Computed values

MACE-MPA-0 (machine-learned potential) gives alpha-tantalum hemicarbide ((112̄0) biaxial strain, ε∥ = +1.6%, ε⊥ = 0) a strain energy of 14.52 meV/atom and a mean in-plane stress (negative in compression) of 10.00 GPa.

r2SCAN meta-GGA predicts that Mg₃Au₂Zn in Cmmm (under uniaxial strain of -3% in the [010] direction) has a strain energy of 4.766 meV/atom and a longitudinal stress in uniaxial tension (+) or compression (−) of -2.734 GPa.

r2SCAN meta-GGA gives Y₄N₂STe₂ in C2/m (+1.6% strain along [001], no Poisson relaxation) a strain energy of 1.456 meV/atom and a longitudinal stress in uniaxial tension (+) or compression (−) of 1.299 GPa.

rVV10 gives 1T-HfSe2 in P-3m1 (-2.4% biaxial strain in the (0001) plane) a strain energy of 12.78 meV/atom and a mean in-plane stress (negative in compression) of -3.444 GPa.

r2SCAN+D3(BJ)-ATM gives stannite copper zinc tin sulfide (under uniaxial strain of +2.25% in the [100] direction) a strain energy of 1.630 meV/atom and a longitudinal stress in uniaxial tension (+) or compression (−) of 1.216 GPa.

DFT (PBEsol) gives BaCN2 in R-3m (+0.5% biaxial strain in the (0001) plane) a strain energy of 0.158 meV/atom and a mean in-plane stress (negative in compression) of 0.365 GPa.

PET-OMat-S+D3(BJ) (machine-learned potential) predicts that orthorhombic Sb2Se3 in Pnma (-2% biaxial strain in the (100) plane) has a strain energy of 5.117 meV/atom and a mean in-plane stress (negative in compression) of -1.623 GPa.

r2SCAN+D3(BJ)-ATM+SOC gives Hf₂GeN₄ in I4̄2d (+2.4% strain along [001], no Poisson relaxation) a strain energy of 6.359 meV/atom and a longitudinal stress in uniaxial tension (+) or compression (−) of 6.412 GPa.

DFT (PBEsol) predicts that In₅P₄Sb in I4̄m2 (under uniaxial strain of -1.5% in the [001] direction) has a strain energy of 0.935 meV/atom and a longitudinal stress in uniaxial tension (+) or compression (−) of -0.736 GPa.

PET-MAD-S 1.6 (machine-learned potential) gives chalcostibite CuSbS2 in Pnma (+3% uniaxial strain along [100], other dimensions held) a strain energy of 5.593 meV/atom and a longitudinal stress in uniaxial tension (+) or compression (−) of 2.792 GPa.

PET-OMat-S (machine-learned potential) predicts that Mn₂TiS₄ in Cm ((001) biaxial strain, ε∥ = +1.6%, ε⊥ = 0) has a strain energy of 2.145 meV/atom and a mean in-plane stress (negative in compression) of 1.327 GPa.

DFT-LDA predicts that GaBP₂ in P4̄m2 (under uniaxial strain of +1.6% in the [100] direction) has a strain energy of 2.484 meV/atom and a longitudinal stress in uniaxial tension (+) or compression (−) of 3.245 GPa.

PET-OMat-S (machine-learned potential) predicts that Na₂LiInBr₂Cl₄ in P1 (+1.6% strain along [100], no Poisson relaxation) has a strain energy of 0.690 meV/atom and a longitudinal stress in uniaxial tension (+) or compression (−) of 0.491 GPa.